Calculated properties

## TiScS (P4/nmm, no. 129)
r2SCAN meta-GGA results
imaginary dielectric function ε_2 (interband only) at 3 eV: 13
imaginary dielectric function ε_2 (interband only) at 5 eV: 6.4

## ZnIr9Ti2 (P4/mmm, no. 123)
r2SCAN meta-GGA results
imaginary dielectric function ε_2 (interband only) at 0.5 eV: 84
imaginary dielectric function ε_2 (interband only) at 0.75 eV: 60
imaginary dielectric function ε_2 (interband only) at 1 eV: 53
imaginary dielectric function ε_2 (interband only) at 1.25 eV: 50
imaginary dielectric function ε_2 (interband only) at 1.5 eV: 34
imaginary dielectric function ε_2 (interband only) at 2 eV: 34

## Zn3La7 (C2/m, no. 12)
r2SCAN meta-GGA results
imaginary dielectric function ε_2 (interband only) at 0.5 eV: 88
imaginary dielectric function ε_2 (interband only) at 0.75 eV: 70
imaginary dielectric function ε_2 (interband only) at 1 eV: 55
imaginary dielectric function ε_2 (interband only) at 1.25 eV: 42
imaginary dielectric function ε_2 (interband only) at 1.5 eV: 36
imaginary dielectric function ε_2 (interband only) at 2 eV: 25

## Ir3Rh2W3 (Immm, no. 71)
r2SCAN meta-GGA results
imaginary dielectric function ε_2 (interband only) at 3 eV: 27
imaginary dielectric function ε_2 (interband only) at 5 eV: 12

## Ga2Ag2Mg (R-3m, no. 166)
r2SCAN meta-GGA results
imaginary dielectric function ε_2 (interband only) at 0.5 eV: 45
imaginary dielectric function ε_2 (interband only) at 0.75 eV: 37
imaginary dielectric function ε_2 (interband only) at 1 eV: 25
imaginary dielectric function ε_2 (interband only) at 1.25 eV: 31
imaginary dielectric function ε_2 (interband only) at 1.5 eV: 32
imaginary dielectric function ε_2 (interband only) at 2 eV: 26

## ZrRhIrGa (I-4m2)
r2SCAN meta-GGA results
imaginary dielectric function ε_2 (interband only) at 3 eV: 19
imaginary dielectric function ε_2 (interband only) at 5 eV: 15

## Mn2NiO6 (P-31m, no. 162)
r²SCAN+U results
imaginary dielectric function ε_2 (interband only) at 3 eV: 4.4
imaginary dielectric function ε_2 (interband only) at 5 eV: 9.2

## CuTb2Ge6 (Amm2, no. 38)
r2SCAN meta-GGA results
imaginary dielectric function ε_2 (interband only) at 0.5 eV: 75
imaginary dielectric function ε_2 (interband only) at 0.75 eV: 71
imaginary dielectric function ε_2 (interband only) at 1 eV: 52
imaginary dielectric function ε_2 (interband only) at 1.25 eV: 35
imaginary dielectric function ε_2 (interband only) at 1.5 eV: 30
imaginary dielectric function ε_2 (interband only) at 2 eV: 23